Simulation summary

r²SCAN+D3(BJ) predicts that monoclinic Sn₂ZrTiS₄Se₄ (space group C2/m) has a formation energy of -0.97 eV per atom.